Calculated properties

potassium uranium titanium selenide (K2U2TiSe6) [C2/m] was studied in r2SCAN+rVV10, where its transport spin polarization equals 100 %.